Task: estimate the vdW-DF3-opt2 result for Pb2TeBr2 (R-3m, #166).
Answer: volume 35 Å³ per atom

Task: estimate the r2SCAN result for NiB12 (R-3m).
Answer: density 3.37 g/cm³, energy above competing phases 141 meV/atom and cohesive energy 5.97 eV/atom
Experiment gives NiB12 (phase not stated) a density of 3.107 g/cm³ (X-ray).